DFT results

According to r²SCAN, orthorhombic Sr3Ca4Sn3N2 (space group Cmmm) has an elastic tensor component C44 of 30.6 GPa, an elastic tensor component C55 of 49.9 GPa and an elastic tensor component C66 of 37.2 GPa.
At the GGA-PBEsol level, MgSc2SiO6 (space group R3) shows a hole effective mass mh* harmonically averaged over directions of 2.014 mₑ, a modulus of rigidity (Hill average) of 94.15 GPa, a polycrystalline Young's modulus (Hill) of 237.9 GPa, a C11 of 346.6 GPa and a C12 of 157.4 GPa.
According to r²SCAN, quasi-harmonic to first order, GdAgSn (space group P63mc) has a direction-averaged linear expansion coefficient αL(300 K) computed with the r2SCAN functional of 13.3 ppm/°C, a linear thermal expansivity α averaged from 300 K to 1000 K using the r2SCAN meta-GGA of 13.5 ppm/°C, a thermodynamic Gruneisen parameter γth at T = 300 K from the r2SCAN meta-GGA of 1.74 and a r2SCAN thermal pressure coefficient at 300 K of 2.90 MPa/K.
According to GGA-PBEsol, trigonal TaW3C2N2 (space group P3m1) has a density of electronic states g(E) within roughly 0.2 eV on either side of the Fermi level of 0.311 states/eV per atom, a modulus of rigidity (Hill average) of 242.0 GPa, a polycrystalline Young's modulus (Hill) of 600.1 GPa, a C11 of 623.7 GPa, a C12 of 258.7 GPa and a C13 of 214.8 GPa.
At the r²SCAN + SOC level, holes in CdIn2GeN4 (space group I-42m) (remark: The undoped crystal's own electrons and holes change the coefficient by 10 μV/K or more up to 10¹⁹ per cm³ at 600 K and up to 10²⁰ at 900 K, and the second set's often at heavier doping and lower temperature too. Those values, of which some even have their sign reversed, hang on the gap, and on giving electrons and holes the same relaxation time. r2SCAN usually makes a gap too narrow. HSE06 gives these bands a gap of 1.16 eV) shows a Seebeck coefficient α for a doping density of 1e+18/cm³ at 600 K of 66 μV K⁻¹, a Seebeck coefficient α for a doping density of 1e+19/cm³ at 600 K of 563 μV K⁻¹, a Seebeck coefficient α for a doping density of 1e+20/cm³ at 600 K of 387 μV K⁻¹ and a Seebeck coefficient α for a doping density of 1e+21/cm³ at 600 K of 202 μV K⁻¹.
At the r²SCAN level, triclinic CoZn2Si (space group P1) shows a formation energy per atom of -0.19 eV/atom.
At the r²SCAN+rVV10 level, rhombohedral PaOSeCl (space group R3m) shows an average Bader volume per Pa atom of 16.9 Å³, an average Bader volume per O atom of 10.5 Å³, an average Bader volume per Se atom of 31.4 Å³ and an average Bader volume per Cl atom of 28.2 Å³.
According to SCAN, monoclinic HfV2TiN2 (space group Pm) (remark: doubtful: it includes the strain energy of another functional's geometry) has a formation energy per atom of -1.18 eV/atom.
At the r²SCAN with HSE06 band edges level, C49-TiSi2 on In2AsP(001) (remark: this method failed a lab check: a barrier's change between two contacts on one III–V crystal; this method failed a lab check: a barrier's change between two nitrides or other such compounds on Si or Ge) shows an n-type Schottky barrier height of -0.02 eV and a p-type Schottky barrier height of 0.78 eV.
At the vdW-DF2 level, monoclinic Ta4TiV3Fe4 (space group P2/m) shows a density of electronic states g(E) within roughly 0.4 eV on either side of the Fermi level of 1.252 states/eV per atom.
At the r²SCAN + SOC level, B20 RhGe (space group P213) (remark: The undoped crystal's own electrons and holes change the coefficient by 10 μV/K or more up to 10²¹ per cm³ at 300 K, up to 10²¹ at 600 K and up to 10²¹ at 900 K, and the second set's often at heavier doping and lower temperature too. Those values hang on the overlap, and on giving electrons and holes the same relaxation time. HSE06 gives these bands no gap) shows an intrinsic Seebeck coefficient at 300 K of 19 μV K⁻¹, an intrinsic Seebeck coefficient at 600 K of 29 μV K⁻¹ and an intrinsic Seebeck coefficient at 900 K of 19 μV K⁻¹.
At the r²SCAN level, tetragonal Au4InSnSb2 (space group I4/mmm) shows an interband contribution to ε2 at 3 eV of 6.1 and an interband contribution to ε2 at 5 eV of 3.2.
According to r²SCAN, monoclinic Ag4ZnIn (space group C2/m) has a per-atom electron population of the occupied In(5p) states of 2.9 and an occupied In 5p band centre relative to EF of -3.32 eV.
At the SevenNet-l3i5 (machine-learned potential) level, rhombohedral Al2Ga3P4Sb (space group R3m) shows a min. optical phonon freq. at Γ (imag. as negative) of 46.03 cm^-1.
At the r²SCAN+U+rVV10 level, trigonal KCr2Cl6 (space group P-31m) shows a μ_0M_s of 0.35 T.
According to r²SCAN, monoclinic HfZrTiNi4As4 (space group Pm) has a N(EF) including spin-orbit coupling of 0.17 per eV per atom.